DFT results

Q: What does QSGW with the vertex give for Ti4Li2O9 [P-3c1]?
A: The E_g (QSGW with vertex corrections) is 5.62 eV and the lowest direct QP bandgap (QSGW incl. vertex correction) is 5.74 eV.